DFT results

At the DFT-r2SCAN level, osmium-189 Mössbauer spectra of Tm2Os3Ga10 (No. 127) shows a mean isomer shift against a source of ¹⁸⁹Ir of 0.69 mm/s.